Calculations on Ba3H5I in Cmcm with G0W0 with spin-orbit coupling yield a calculated electronic band gap of 4.39 eV.
Calculations on scandium(III) selenide (Sc2Se3) in Immm (uniaxial strain ∥ [010]: +0.5%) with LAK yield a calculated electronic band gap of 1.31 eV. Experiment gives unstrained Sc2Se3 (Fddd) a band gap of 2.13 eV.
Calculations on Au4Ag4Pd3 in Amm2 with r2SCAN yield a calculated electronic band gap of 0.00 eV.
With r2SCAN, we obtain for Pd5Re3 in Cmmm a calculated electronic band gap of 0.00 eV.
Calculations on Fe3ZnB2 in C2/m with r2SCAN yield a calculated electronic band gap of 0.00 eV.
Calculations on PtLaSi3 in I4mm (same cell size and shape as LaPtGe3) with r2SCAN yield a calculated electronic band gap of 0.00 eV.
Calculations on CuSrAsSe3 in P2_1/m with HSE06 yield a calculated electronic band gap of 0.68 eV.
Calculations on PdMg3 in P6_3cm with r2SCAN yield a calculated electronic band gap of 0.00 eV.